Simulation summary

monoclinic AgAl$_{7}$ in P2/m / DFT (LDA) / volume of the conventional unit cell 126.8 Å³ / number of atoms in the cell 8 / volume per atom 15.85 Å³
NaIrSe2 in R3m / PET-OMat-S (machine-learned potential) / unit cell volume (hexagonal axes) 256.1 Å³ / number of atoms in the cell 12
rhombohedral SiTa$_{2}$Te$_{2}$ in R3m / r2SCAN+rVV10 / unit cell volume (hexagonal axes, Z = 3) 335.2 Å³
tetragonal Cs$_{3}$F$_{7}$Ir in P4/mbm / DFT (r2SCAN) / volume of the conventional unit cell 451.9 Å³ / number of formula units Z 2
monoclinic Al$_{2}$AsIn$_{2}$N$_{3}$ in Pm / DFT (r2SCAN) / unit cell volume 122.6 Å³ / number of atoms in the cell 8
monoclinic Ba$_{2}$O$_{9}$SrTi$_{3}$ in Pm / rigid-ion Morse (force field) (remark: doubtful) / unit cell volume 188.6 Å³ / number of atoms in the cell 15
LiCrCoIO6 in R3 / DFT-PBEsol / unit cell volume (hexagonal axes, Z = 3) 301.5 Å³
monoclinic C$_{4}$Cl$_{6}$Ge$_{2}$O$_{4}$Ru in P2$_{1}$/c / rVV10 / volume of the unit cell 728.6 Å³ / number of formula units Z 2
monoclinic Cu$_{2}$Sb$_{2}$Se$_{5}$ in C2/m / r2SCAN+D3(BJ) / unit cell volume 440.1 Å³ / number of atoms in the cell 18 / volume per atom 24.45 Å³
hexagonal Au$_{2}$Ta in P6/mmm / DFT-PBEsol / cell volume 50.36 Å³ / number of formula units Z 1
monoclinic CaCd$_{2}$Li$_{2}$Te$_{4}$ in C2/m / DFT-PBEsol / volume of the unit cell (18 atoms) 525.8 Å³
In2AlN3 in P3m1 / DFT (LDA) / cell volume (Z = 1) 80.16 Å³
tetragonal Cl$_{4}$Cs$_{2}$Pd in P4/mmm / DFT (r2SCAN) / conventional cell volume 262.5 Å³ / number of atoms in the cell 7
trigonal HfSe$_{6}$SnZr in P312 / PET-OMat-S+D3(BJ) (machine-learned potential) / volume of the unit cell (Z = 1) 224.8 Å³ / volume per atom 24.97 Å³
rhombohedral LuPSeZr in R3m / PET-MAD-S 1.6 (machine-learned potential) / volume of the unit cell (hexagonal axes, Z = 3) 247.1 Å³
Li2ZnSiS4 in I-4 / r2SCANh / unit cell volume (16 atoms) 309.1 Å³